Computed values

When the random-alloy phase of Zr(Te0.7405S0.2595)2 (P-3m1, No. 164) is calculated with HSE06, the lowest direct bandgap Eg^dir at the computed k-points is 0.99 eV.